orthorhombic SnVO2 (Cmcm); PET-OMat, harmonic, at constant volume, on a structure that the potential relaxed and DFT didn't; constant-volume heat capacity CV at 298 K (MLIP, harmonic approximation) 85.2 J/(mol K)
orthorhombic MgAg (Pnma); DFT-r2SCAN; formation energy relative to the convex hull 42 meV per atom; cohesive energy per atom 2.46 eV/atom; density of states at the Fermi energy 0.31 per eV per atom; band value of the electronic specific heat coefficient 1.44 mJ/(mol K²); ρ 6.04 g/cc; vs experiment: MgAg (beta', Pm-3m): density 6.033 g/cm³ (single crystal, 300 K)
tetragonal Hf2TiAgC (P4/mmm); DFT-r2SCAN; formation energy relative to the convex hull 94 meV per atom; cohesive energy per atom 5.99 eV/atom; density of states at the Fermi energy 0.40 per eV per atom; band value of the electronic specific heat coefficient 4.70 mJ/(mol K²); ρ 10.4 g/cc; ΔHf (incl. SOC) -0.419 eV/atom
Hf2Ti4N3S3 (C2/c); DFT-r2SCAN; formation energy relative to the convex hull 83 meV per atom; cohesive energy per atom 6.28 eV/atom; density of states at the Fermi energy 0.42 per eV per atom; band value of the electronic specific heat coefficient 12.0 mJ/(mol K²); ρ 7.31 g/cc; ΔHf (incl. SOC) -1.725 eV/atom